Simulation summary

Task: estimate the rVV10 result for HfZrTa$_{2}$Si$_{2}$ (I4mm).
Answer: volume of the conventional unit cell (12 atoms) 220.5 Å³

Task: estimate the r2SCAN+rVV10 result for Ba$_{4}$O$_{3}$ (P$\bar{4}$3m).
Answer: volume of the conventional unit cell (Z = 1) 219.2 Å³